First-principles data

r2SCAN+rVV10 run on CaLa4Se5 in I4/m finished: wavelength at the reflectance minimum = 420 nm, dip reflectivity R_dip = 8 %
r²SCAN run on PdCu3/ZnO(000-1) interface finished: interfacial energy σ = 1.33 J m-2
r2SCAN with HSE06 band edges run on Ag2BiO3 in Pnn2, point defect Cl_{O}, site 4c at 0.11 0.71 0.51 (remark: further charges may be stable) finished: trap level Et − Ev (+1/-1) = 0.77 eV, trap depth Ec − Et (+1/-1) = 0.82 eV
r²SCAN run on BiTiS2 in R-3m finished: real relative permittivity (n² − k²) at 633 nm = -1.7, ε2 at 633 nm = 8.2